Computed values

DFT (r2SCAN) gives Sc3Ta3Ru10B4 [Amm2] an average Bader volume per Sc atom of 9.9 Å³, an average Bader volume per Ta atom of 12.9 Å³, an average Bader volume per Ru atom of 17.0 Å³ and an average Bader volume per B atom of 7.9 Å³.
DFT (r2SCAN) gives orthorhombic MgPtSi [Pnma, #62] an average Bader volume per Mg atom of 5.7 Å³, an average Bader volume per Pt atom of 28.4 Å³ and an average Bader volume per Si atom of 13.9 Å³.
DFT (r2SCAN) gives hexagonal BaAg₂In₉ [P6/mmm, #191] an average Bader volume per Ba atom of 32.8 Å³, an average Bader volume per Ag atom of 21.1 Å³ and an average Bader volume per In atom of 28.0 Å³.
DFT (r2SCAN) gives monoclinic Zr₃ZnGa₃ [C2/m, #12] an average Bader volume per Zr atom of 16.4 Å³, an average Bader volume per Zn atom of 16.7 Å³ and an average Bader volume per Ga atom of 20.8 Å³.
DFT (r2SCAN) gives monoclinic K₂Na₃OsO₆ [C2/m, #12] an average Bader volume per K atom of 18.1 Å³, an average Bader volume per Na atom of 9.1 Å³, an average Bader volume per Os atom of 9.7 Å³ and an average Bader volume per O atom of 16.4 Å³.
DFT (r2SCAN) gives LaPd2Al2 [I4/mmm] an average Bader volume per La atom of 22.5 Å³, an average Bader volume per Pd atom of 26.0 Å³ and an average Bader volume per Al atom of 12.8 Å³.
DFT (r2SCAN) gives TmZn [Pm-3m] an average Bader volume per Tm atom of 17.5 Å³ and an average Bader volume per Zn atom of 25.1 Å³.
DFT (r2SCAN) gives Zr4Ni2Al5 [P2/m] an average Bader volume per Zr atom of 15.5 Å³, an average Bader volume per Ni atom of 17.9 Å³ and an average Bader volume per Al atom of 19.4 Å³.